First-principles data

r²SCAN+rVV10 run on LaY2ScSe6 (lanthanum yttrium scandium selenide) [No. 146] finished: linear pressure coefficient of Eg = -9.1 meV/GPa, theoretical V(dE_g/dV) = 0.56 eV, theoretical dE_g^dir/d ln V = 0.53 eV, bulk modulus of elasticity = 61.8 GPa
r2SCAN run on hexagonal WSi2 [No. 180] finished: linear pressure coefficient of Eg = -0.8 meV/GPa, theoretical V(dE_g/dV) = 0.19 eV, theoretical dE_g^dir/d ln V = -1.05 eV, bulk modulus of elasticity = 237 GPa; vs lab value: WSi2 (I4/mmm): bulk modulus 222 GPa
r²SCAN+rVV10 run on Ba2SeS6 [No. 2] finished: linear pressure coefficient of Eg = -11.6 meV/GPa, theoretical V(dE_g/dV) = 0.34 eV, theoretical dE_g^dir/d ln V = -0.20 eV, bulk modulus of elasticity = 29.2 GPa
r²SCAN+U run on Ca4NiO6 (calcium nickel oxide) [No. 167] finished: linear pressure coefficient of Eg = 5.1 meV/GPa, theoretical V(dE_g/dV) = -0.64 eV, theoretical dE_g^dir/d ln V = -0.72 eV, bulk modulus of elasticity = 125 GPa
r²SCAN+rVV10 run on CuAuIn2Te4 [I-4] finished: linear pressure coefficient of Eg = 61.6 meV/GPa, theoretical V(dE_g/dV) = -3.20 eV, theoretical dE_g^dir/d ln V = -3.20 eV, bulk modulus of elasticity = 52.0 GPa
r²SCAN+rVV10 run on NH4BAsO4F [No. 9] finished: linear pressure coefficient of Eg = 60.7 meV/GPa, theoretical V(dE_g/dV) = -2.38 eV, theoretical dE_g^dir/d ln V = -2.38 eV, bulk modulus of elasticity = 39.2 GPa
r2SCAN run on BaAg8S5 (barium silver sulfide) [No. 11] finished: linear pressure coefficient of Eg = -1.1 meV/GPa, theoretical V(dE_g/dV) = 0.06 eV, theoretical dE_g^dir/d ln V = -0.16 eV, bulk modulus of elasticity = 52.2 GPa
r²SCAN+rVV10 run on CuScTe2 (copper scandium telluride) [No. 12] finished: linear pressure coefficient of Eg = -63.7 meV/GPa, theoretical V(dE_g/dV) = 3.16 eV, theoretical dE_g^dir/d ln V = 1.91 eV, bulk modulus of elasticity = 49.6 GPa